Simulation summary

C8H15ClN4O3 (P-1) by r²SCAN+rVV10 shifted to the HSE06 gap → 589 nm refractive index along an indicatrix axis inclined at 4° to a 1.55, n (λ = 589 nm, E ⊥ ac) 1.80, refractive index n_c at 589 nm 2.17
C20H24Mo2N2O8 (P-1) by r²SCAN+rVV10 shifted to the HSE06 gap → refractive index at 589 nm for light polarized at 28° to b 1.77, refractive index at 589 nm at 26° to the c axis 1.89, 589 nm refractive index along an indicatrix axis inclined at 57° to a 2.26
C4H4Cl4O3 (P21/c) by r²SCAN+rVV10 shifted to the HSE06 gap → refractive index at 589 nm at 46° to the c axis 1.58, index of refraction along b at a wavelength of 589 nm 1.64, 589 nm refractive index along an indicatrix axis inclined at 18° to a 1.80
CdTe (P63/m) by r²SCAN+rVV10 shifted to the HSE06 gap → ordinary refractive index at 589 nm 2.82, refractive index n_c at 589 nm 2.79; vs observed: CdTe (F-43m): refractive index 2.7 (mid-IR optics), refractive index 2.7 (at 3000 nm)
SnCa2SrS4 (P2/m) by r²SCAN+rVV10 shifted to the HSE06 gap → 589 nm refractive index along an indicatrix axis inclined at 5° to a 2.63, index of refraction along b at a wavelength of 589 nm 2.65, principal refractive index at 589 nm (axis nearly normal to the ab plane) 2.67
Na2CuCrF7 (Pnma) by r²SCAN+U shifted to the HSE06 gap → a-axis refractive index at 589 nm 1.46, index of refraction along b at a wavelength of 589 nm 1.49, refractive index n_c at 589 nm 1.44
SnBaSi2O6 (Cmcm) by r²SCAN shifted to the HSE06 gap → a-axis refractive index at 589 nm 1.85, index of refraction along b at a wavelength of 589 nm 1.82, refractive index n_c at 589 nm 1.86
BiCaRbBr6 (P312) by r²SCAN+rVV10 shifted to the HSE06 gap → ordinary refractive index at 589 nm 1.97, refractive index n_c at 589 nm 1.95
P (P-3m1) by r²SCAN+rVV10 shifted to the HSE06 gap → ordinary refractive index at 589 nm 3.54, refractive index n_c at 589 nm 2.74; vs observed: P (phase not stated): refractive index 3.2 (at 589 nm, along c, uniaxial form, second listing); P (tetragonal red (red P-IV)): refractive index 2.72 (single crystal, in the basal plane)
Ba6La2Al4O15 (P2/c) by r²SCAN shifted to the HSE06 gap → index of refraction along b at a wavelength of 589 nm 1.86, 589 nm refractive index along an indicatrix axis inclined at 30° to a 1.86, refractive index at 589 nm at 29° to the c axis 1.88
α-FeC2O4·2H2O by r²SCAN+U+rVV10 shifted to the HSE06 gap → 589 nm refractive index along an indicatrix axis inclined at 3° to a 1.52, principal refractive index at 589 nm (axis nearly normal to the ab plane) 1.66, index of refraction along b at a wavelength of 589 nm 1.82
CsBiSeS (R3m) by r²SCAN+rVV10 shifted to the HSE06 gap → ordinary refractive index at 589 nm 3.34, refractive index n_c at 589 nm 3.02
C7H9NO2S (P1) by r²SCAN+rVV10 shifted to the HSE06 gap → principal refractive index at 589 nm approximately along b* 1.68, 589 nm refractive index along an indicatrix axis inclined at 6° to a 1.74, refractive index at 589 nm at 8° to the c axis 1.89
KGd(SeO4)2 (P-3m1) by r²SCAN shifted to the HSE06 gap → ordinary refractive index at 589 nm 1.63, refractive index n_c at 589 nm 1.67
CeLi2CsBr6 (R-3) by r²SCAN+U shifted to the HSE06 gap → ordinary refractive index at 589 nm 1.61, refractive index n_c at 589 nm 1.59
AgMg2WO6 (P1) by r²SCAN shifted to the HSE06 gap → refractive index at 589 nm at 41° to the c axis 1.50, 589 nm refractive index along an indicatrix axis inclined at 30° to a 1.78, refractive index at 589 nm for light polarized at 29° to b 2.07
Sc2K2P2O (I4/mmm) by r²SCAN shifted to the HSE06 gap → ordinary refractive index at 589 nm 2.74, refractive index n_c at 589 nm 3.77
TiCrBiO6 (P42nm) by r²SCAN+U shifted to the HSE06 gap → ordinary refractive index at 589 nm 2.53, refractive index n_c at 589 nm 2.75
C10H16MnO9S (P21) by r²SCAN+rVV10 shifted to the HSE06 gap → refractive index at 589 nm at 45° to the c axis 1.60, index of refraction along b at a wavelength of 589 nm 1.74, 589 nm refractive index along an indicatrix axis inclined at 40° to a 1.76
MgBa2S2Br2 (I4/mmm) by r²SCAN+rVV10 shifted to the HSE06 gap → ordinary refractive index at 589 nm 2.08, refractive index n_c at 589 nm 2.10
Cs5CuBi2 (R-3m) by r²SCAN+rVV10 shifted to the HSE06 gap → ordinary refractive index at 589 nm 3.39, refractive index n_c at 589 nm 4.45
Na2MgPuTe4 (P2/m) by r²SCAN+rVV10 shifted to the HSE06 gap → 589 nm refractive index along an indicatrix axis inclined at 25° to a 2.22, refractive index at 589 nm at 44° to the c axis 2.77, index of refraction along b at a wavelength of 589 nm 3.11
Tl2ZnFeF6 (Immm) by r²SCAN+U shifted to the HSE06 gap → a-axis refractive index at 589 nm 1.87, index of refraction along b at a wavelength of 589 nm 1.86, refractive index n_c at 589 nm 1.86
AlCsP2Se2S5 (C2) by r²SCAN+rVV10 shifted to the HSE06 gap → refractive index n_c at 589 nm 2.28, index of refraction along b at a wavelength of 589 nm 2.36, refractive index n at 589 nm for polarisation normal to (100) 2.50